{"formula": "Sc₄GeTe₂S", "sg": "#10", "xc": "r²SCAN", "N(E_F) [per eV per atom]": 0.41}
{"formula": "MnCu₃", "sg": "#139", "xc": "r²SCAN", "N(E_F) [per eV per atom]": 0.26}
{"formula": "AgSb", "sg": "C2/m", "xc": "r²SCAN", "N(E_F) [per eV per atom]": 0.28}
{"formula": "Hf₅Zr₅Ga₆", "sg": "#38", "xc": "r²SCAN", "N(E_F) [per eV per atom]": 0.71}
{"formula": "Pd₆SnSb₂", "sg": "#189", "xc": "r²SCAN", "N(E_F) [per eV per atom]": 0.32}
{"formula": "Zr₆O₂N", "sg": "#58", "xc": "r²SCAN", "N(E_F) [per eV per atom]": 0.50}
{"formula": "Pd3Zn3Al", "sg": "R-3m", "xc": "r²SCAN", "N(E_F) [per eV per atom]": 0.27}
{"formula": "PrAu₂Si₂", "sg": "#139", "xc": "r²SCAN", "N(E_F) [per eV per atom]": 0.24}
{"formula": "Rb₃Mn₂Se₄", "sg": "#15", "xc": "r²SCAN+rVV10", "N(E_F) [per eV per atom]": 0.30}
{"formula": "Ru₆Al₅Si", "sg": "#65", "xc": "r²SCAN", "N(E_F) [per eV per atom]": 0.69}
{"formula": "CaAl2", "sg": "Imma", "xc": "r²SCAN", "N(E_F) [per eV per atom]": 0.31}
{"formula": "Sc5Sb4As", "sg": "I4/mmm", "xc": "r²SCAN", "N(E_F) [per eV per atom]": 0.14}
{"formula": "ScTiCu4ZnGa", "sg": "P4/mmm", "xc": "r²SCAN", "N(E_F) [per eV per atom]": 0.40}
{"formula": "Sc6PtZn5", "sg": "Cmmm", "xc": "r²SCAN", "N(E_F) [per eV per atom]": 0.63}
{"formula": "CaMg₂Pd₄Sn", "sg": "#166", "xc": "r²SCAN", "N(E_F) [per eV per atom]": 0.32}
{"formula": "LaMg4Sn2", "sg": "P42/mnm", "xc": "r²SCAN", "N(E_F) [per eV per atom]": 0.31}